DFT-r2SCAN predicts that Hf$_{3}$LiN$_{4}$ (Pm$\bar{3}$m) has a minimum plasma energy over polarizations of 5.37 eV, an intermediate-to-maximum principal plasma frequency ratio of 1, a fraction of incident solar radiation absorbed by a flat surface of 47 %, a T$_{vis}$ (daylight, 200 nm thick film) of 33 %, a −ε$_{1}$/ε$_{2}$ at 555 nm of 0.00 and an optical reflectivity at a wavelength of 555 nm of 8 %.
DFT-PBEsol gives Cu$_{6}$CaGe$_{2}$ (P4/mmm) (wavelength: 555, thickness: 200) a minimum plasma energy over polarizations of 5.28 eV, an intermediate-to-maximum principal plasma frequency ratio of 1, an optical reflectivity at a wavelength of 555 nm of 57 %, a −ε$_{1}$/ε$_{2}$ at 555 nm of 0.42, a L* value of 81.1 and a color coordinate a* of 2.
r²SCAN+rVV10 predicts that Sc$_{3}$NaS$_{4}$ (R$\bar{3}$m) has a minimum plasma energy over polarizations of 1.12 eV, an intermediate-to-maximum principal plasma frequency ratio of 1, a fraction of incident solar radiation absorbed by a flat surface of 51 %, a T$_{vis}$ (daylight, 10 nm thick film) of 89 %, a −ε$_{1}$/ε$_{2}$ at 633 nm of 0.21 and an optical reflectivity at a wavelength of 633 nm of 24 %.